DFT results

Task: estimate the HSE06 + spin-orbit coupling result for holes in ScSb3S6 [P21/m].
Answer: Seebeck coefficient at 600 K (doping 1e+18 per cm³) 603 μV/K, Seebeck coefficient at 600 K (doping 1e+19 per cm³) 405 μV/K, Seebeck coefficient at 600 K (doping 1e+20 per cm³) 210 μV/K and Seebeck coefficient at 600 K (doping 1e+21 per cm³) 36 μV/K

Task: estimate the HSE06 + spin-orbit coupling result for holes in beta-Na2S2 [P63/mmc].
Answer: Seebeck coefficient at 600 K (doping 1e+18 per cm³) 765 μV/K, Seebeck coefficient at 600 K (doping 1e+19 per cm³) 567 μV/K, Seebeck coefficient at 600 K (doping 1e+20 per cm³) 370 μV/K and Seebeck coefficient at 600 K (doping 1e+21 per cm³) 183 μV/K

Q: What does r2SCAN + spin-orbit coupling give for conduction-band electrons in orthorhombic Ba5As2OS [Cmc21] (remark: The undoped crystal's own electrons and holes change the coefficient by 10 μV/K or more up to 10¹⁸ per cm³ at 900 K, and the second set's often at heavier doping and lower temperature too. Those values hang on the gap, and on giving electrons and holes the same relaxation time. r2SCAN usually makes a gap too narrow. HSE06 gives these bands a gap of 1.12 eV)?
A: The Seebeck coefficient at 600 K (doping 1e+18 per cm³) is -507 μV/K, the Seebeck coefficient at 600 K (doping 1e+19 per cm³) is -312 μV/K and the Seebeck coefficient at 600 K (doping 1e+20 per cm³) is -134 μV/K.